First-principles data

compound	space group	theory	result
SrTe3S6	Cmc21	r2SCAN+rVV10 shifted to the HSE06 gap	refractive index at 589 nm (along a) 5.03; refractive index at 589 nm (along b) 3.77; refractive index at 589 nm (along c) 4.16
C18H15NO6	P-1	r2SCAN+rVV10 shifted to the HSE06 gap	refractive index at 589 nm (at 33° from b) 1.58; refractive index at 589 nm (at 39° from a) 1.83; refractive index at 589 nm (at 52° from a) 1.85